First-principles data

DFT-r2SCAN predicts that LaGe3 (space group No. 166) has a magnetic moment per atom of 0.0 μB per atom.

r²SCAN+U gives Ta6Mn3O11 (space group No. 164) a calculated density of 10.06 g/cm^3 and a formation energy with respect to competing phases of 98 meV per atom.

r²SCAN with independent particles and HSE06's gap, where absorption reaches 1 per μm gives TeO3 (space group R-3c) (gap: HSE06, wavelength: 589, thickness: 500) (remark: 0.43 eV above the gap) a threshold energy hν for an absorption coefficient of 1 per micron of 3.37 eV.

r²SCAN+rVV10 gives C15 HfZn2 (space group Fd-3m) a formation energy of -0.3 eV per atom.

DFT-PBE predicts that NiBa2F6 (space group No. 164) has a calculated density of 5.55 g/cm^3, a formation energy with respect to competing phases of 32 meV per atom and a cohesive energy Ec of 4.86 eV per atom.

DFT-r2SCAN gives orthorhombic SnSe (space group No. 62) an effective mass of electrons of 0.18 m_e.

DFT-r2SCAN gives ZnPtC4N4 (space group No. 49) a calculated density of 3.25 g/cm^3, a formation energy with respect to competing phases of 225 meV per atom and a cohesive energy Ec of 5.58 eV per atom.

DFT-r2SCAN gives AlNaK2F6 (space group No. 225) a high-frequency dielectric constant of 1.96.

DFT-r2SCAN gives calcite-type AlBO3 a calculated density of 3.61 g/cm^3, a formation energy with respect to competing phases of 2 meV per atom and a cohesive energy Ec of 6.60 eV per atom.

SevenNet-l3i5 (machine-learned potential) gives PbNa2O2 (space group No. 139) a bulk modulus of 30 GPa.

DFT-PBEsol predicts that TiHfO4 (space group No. 141) has a calculated band gap Eg of 3.6 eV. Measurements on TiHfO4 (orthorhombic, Pbcn) find an optical gap of 3.42 eV (film, annealed, indirect allowed transition, XPS Hf:Ti 0.38:0.62, optical absorption).

DFT-PBE predicts that P3N5 (space group No. 44) has a modulus of rigidity of 102 GPa and a Young's modulus E of 250 GPa.

DFT-r2SCAN gives rock-salt TaC (space group No. 225) (uniaxial strain ∥ [001]: +2.4%) a phonon contribution to the basal-plane electrical resistivity at 300 K of 20.33 μΩ-cm, a c-axis ρe-ph at 300 K of 38.26 μΩ-cm, an e-ph coupling constant of 1.244 and an electronic mean free path at T = 300 K of 3.094 nm. When unstrained TaC (Fm-3m) is measured, the electron–phonon coupling constant is 0.62. When unstrained TaC (NaCl type, Fm-3m) is measured, the resistivity is 30 μΩ cm.

DFT-PBEsol predicts that ZnO (uniaxial strain ∥ [11-20]: +1.5%) has a lowest q = 0 optical phonon frequency ν_opt (minus sign if imaginary) of 88.31 cm⁻¹.

PET-OMAD-S (machine-learned potential) gives Ca4S3O (space group No. 221) an elastic-constant Debye temperature TD of 490.1 K.

PBE+D3 gives a freestanding sheet of Sb2TeSe2 (remark: doubtful: the cell and its end members may not have kept one structure) an E_mix (reference: Sb2Se3 and Sb2Te3 sheets of the same type) of -0.703 meV per atom.

SevenNet-l3i5 (machine-learned potential) gives the (11-20) surface of RuCoSi2Sb2 (space group R3m) (6.2 Å film) a surface energy per unit area of 0.8 J m-2.

HSE06@PBE predicts that KO3Br (space group R3m) has a calculated band gap Eg of 5.0 eV.

r²SCAN, of the electrons alone, at long wavelengths predicts that BeN3Br (space group No. 15) has a birefringence of 0.233 and an optical refractive index of 1.727.

DFT-PBE gives the (112) surface of MoPt2-type VPt2 (space group Immm) a work function of 4.7 eV.

DFT-r2SCAN gives AgCsO (space group No. 63) a magnetic moment per atom of 0.0 μB per atom.

DFT-PBE gives AgBaF4 (space group I4/mcm) a calculated direct band gap of 0.83 eV.

DFT-PBEsol gives zinc-blende BP (space group No. 216) (at a pressure of 3 GPa) a calculated band gap Eg of 1.1 eV. When BP (F-43m) at ambient pressure is measured, the band gap is 2.1 eV (indirect).

DFT-r2SCAN gives Al4Au3U (space group No. 123) a calculated density of 10.05 g/cm^3, a formation energy with respect to competing phases of 0 meV per atom and a cohesive energy Ec of 4.28 eV per atom.

r²SCAN+U predicts that CoNi2Li3O6 (space group No. 12) has a calculated density of 4.90 g/cm^3 and a formation energy with respect to competing phases of 15 meV per atom.

DFT-r2SCAN gives VLiNa2S4 (space group No. 121) a volume of 20 Å3/atom.

HSEsol gives Hg2SrBaO4 (space group No. 166) a formation energy of -1.7 eV per atom.

PBEsol+DMFT at 600 K with a fixed double counting, paramagnetic gives Co5Sc (space group No. 216) (double counting: fixed, kelvin: 600) a charge gap of the paramagnetic DMFT solution of 0.0 eV, a largest long-time local moment (z component, paramagnetic DMFT) of 1.5 μB and a largest DMFT instantaneous on-site magnetic moment (z component) of 1.81 μB.

r²SCAN, of the electrons alone, at long wavelengths gives AcTlTe2 (space group No. 194) a birefringence of 0.081 and an optical refractive index of 2.750.

DFT-PBEsol gives AlCu2Ti (space group No. 99) a C13 of 133.0 GPa, a C33 of 145.1 GPa, a C44 of 104.1 GPa, a Drude ħω_p (rms average over x, y and z) of 4.507 eV, an in-plane Drude plasma frequency of 4.378 eV and a ħω_p,c of 4.755 eV.

linear response in r²SCAN predicts that TaZrC2 (space group No. 166) has a total EPC strength of 0.59.

PET-OMAD-S (machine-learned potential) gives SnAuCu (space group No. 139) an isotropic shear modulus μ (Hill approximation) of 29.95 GPa, a modulus of elasticity (Hill average) of 81.86 GPa, a C11 of 132.3 GPa, a C12 of 79.93 GPa, a C13 of 85.27 GPa and a C33 of 162.0 GPa.